r²SCAN predicts that C₃Mo₂Nb₂ [R3̄m, no. 166] ((2+2) SL) has a formation energy from the elements of -0.3 eV/atom.
r²SCAN gives FO₄VZr [C2/m, no. 12] (T/K = 300) a lattice thermal conductivity along the a axis within a single 100 nm grain of 2.8 W/mK, a b-axis κ_ph within one 100 nm crystallite of 2.1 W/mK and a lattice thermal conductivity along the c axis within a single 100 nm grain of 2.6 W/mK.
r2SCAN+rVV10 with HSE06 band edges predicts that a LaCuO₂(011̄2)/SrTiO₃(100) junction has a valence band lineup (LaCuO₂ measured from SrTiO₃) of 0.71 eV and a conduction band lineup (LaCuO₂ measured from SrTiO₃) of 1.19 eV.
r2SCAN+SOC predicts that holes in Ge₂In₆O₉Pt [Fm3̄m, no. 225] has a (PF/τ)_max (300 K) of 15 ×10¹⁰ W/(m K² s), a (PF/τ)_max (600 K) of 17 ×10¹⁰ W/(m K² s) and a (PF/τ)_max (900 K) of 18 ×10¹⁰ W/(m K² s).
GGA-PBEsol gives Cu3Au-type InNi₃ a spin-resolved e-ph coupling parameter λ (minority spin) of 0.32 and a λ_tr (minority spin) of 0.36.
r²SCAN gives CoMn₄PdTi₆ [I4/mmm, no. 139] a volume of 13 Å^3/atom.
r²SCAN gives La2YAgS5 [Cmc21] (at 300 K) a force from third-order IFCs as % of that from second-order IFCs at classical thermal displacements of 18, a percent of heat-carrying phonon scattering due to four-phonon processes of 17 and a 100 × κ_C/(κ_P + κ_C) of 34.
GGA-PBEsol gives AuFe₄Ti₅ [P4/mmm, no. 123] (remark: without LO-TO splitting) a maximum zone-center phonon frequency (no LO-TO splitting) of 379 cm-1.
HSE06+SOC gives electrons in BaPbZn [P6₃/mmc, no. 194] a Seebeck coefficient (1e+18 cm⁻³ doping, 300 K) of -22 uV/K, a Seebeck coefficient (1e+19 cm⁻³ doping, 300 K) of -22 uV/K, a Seebeck coefficient (1e+20 cm⁻³ doping, 300 K) of -25 uV/K and a Seebeck coefficient (1e+21 cm⁻³ doping, 300 K) of -46 uV/K.
r2SCAN+rVV10 predicts that InTe₂Ti [P3̄m1, no. 164] has an intensity reflection coefficient at 450 nm of 42 %, an intensity reflection coefficient at 550 nm of 36 %, an intensity reflection coefficient at 633 nm of 40 % and an intensity reflection coefficient at 650 nm of 40 %.
r²SCAN predicts that Ba₄H₁₀Sr [R3̄m, no. 166] has a volume of 20 Å^3/atom.
r²SCAN gives Al₃BBe₂S₈ [C2, no. 5] a density of 2.44 g/cm³, a formation energy ΔE_cp relative to the most competing phases of 54 meV atom⁻¹ and an energy of cohesion of 4.49 eV/atom.
r2SCAN+rVV10 predicts that Mg₆O₈Ti [Fm3̄m, no. 225] has a formation energy from the elements of -3.1 eV/atom.
r²SCAN predicts that Hf2GaC [P63/mmc] has a bulk modulus B of 150 GPa.
r²SCAN predicts that La2Ni4PdP3 [P-4m2] has a plasma frequency ω_p of 3.15 eV, a √⟨v_F²⟩ of 3.02 ×10⁵ m/s, a ρ_0λ product of 16.2 ×10⁻¹⁶ Ω m², a smallest intraband plasma frequency of 1.80 eV, a highest plasma frequency ω_p in any direction of 3.64 eV and a resistivity × MFP along the best axis of 12.4 ×10⁻¹⁶ Ω m².
r²SCAN gives In₂Mg₃S₆ [R3, no. 146] (remark: signs depend on the cell's orientation) a second-harmonic generation coefficient d11 of 6.60 pm/V, a second-harmonic generation coefficient d33 of 5.53 pm/V, a second-harmonic generation coefficient d31 of -2.73 pm/V and a second-harmonic generation coefficient d22 of 0.14 pm/V.
r²SCAN predicts that AgSnTm [P6₃mc, no. 186] has a Sn 5p PDOS per atom integrated over occupied states of 3.3 and an occupied Sn 5p band centre relative to E_F of -2.80 eV.
r2SCAN+rVV10 gives BaCl₄Zn [Pbcn, no. 60] an elastic constant C44 of 8.4 GPa, an elastic constant C55 of 17.0 GPa and an elastic constant C66 of 13.2 GPa.
DFT-LDA gives Pt₅Sn [P6̄2m, no. 189] a lowest zone-center optical phonon frequency (negative if imaginary) of 47.39 cm-1.
r2SCAN+rVV10 predicts that AgBr₄CaNa [Imma, no. 74] has a calculated lowest direct bandgap of 3.47 eV.
r2SCAN+U shifted to the HSE06 gap predicts that CoF₄K [Cmcm, no. 63] has an absorption threshold for vertical transitions at α = 1 μm⁻¹ of 4.47 eV, a calculated onset–gap separation (E_onset − E_gap) of 0.10 eV, an absorption threshold for vertical transitions at α = 10 μm⁻¹ of 5.33 eV, a direct absorption coefficient at 589 nm of 0.00 per μm and a limiting efficiency of a 0.5-micrometre-thick solar cell based on the direct absorption spectrum of 0.0 %.
r²SCAN predicts that CrP [P6̄m2, no. 187] has a formation energy from the elements of -0.4 eV/atom. When CrP (Pnma) is measured, the formation enthalpy is -106.7 kJ/mol (298 K).
r²SCAN gives GaO₆SbZn₂ [R3, no. 146] an electron effective mass of 0.25 m_e.
DD-RSH-CAM predicts that nitrogen incorporated on the oxygen sublattice in MoO₇TeZn₂ [P2₁, no. 4] (crystallographic site 2a located at 0.5, 0.11, 0.73) has an ε(3+/2+) − E_v of 1.87 eV, an E_c − ε(3+/2+) of 4.30 eV, an ε(0/−) − E_v of 2.63 eV and an E_c − ε(0/−) of 3.54 eV.